CdHgSSe (space group P3m1, No. 156) / WC / atomic volume: 27.0 A^3/atom